Formula & Space group & Case & Functional & Cubic forces at classical thermal displacements percent of harmonic & Four phonon percent of heat carrying phonons scattering & Tunnelling percent of conductivity \\
\hline
Au$_3$Bi$_4$Gd$_3$ & I$\bar{4}$3d & at 600 kelvin & r2SCAN+rVV10 & 29 & 10 & 21 \\
MoPt2-type Pt$_2$V & Immm & at 600 kelvin & r²SCAN & 22 & 15 & 2 \\